First-principles data

At the PBEsol, with HSE06's band energies level, YTlS2 (R-3m, #166) (carriers: electrons) shows a share of electron resistivity from LA and TA phonon scattering (nearest 5%) of 15 % and a conduction-band density-of-states mass from the HSE06 band structure of 2.08 m₀.